First-principles data

formula  space group  functional  phonon energy at 50% accumulation of the 77 K electrical resistivity [meV]
HfRh₄Zn₂Al  P4/mmm  DFT-r2SCAN  16
DyPtGa  Pnma  DFT-r2SCAN  9.2
rock-salt PaAs  -  PBEsol+SOC  12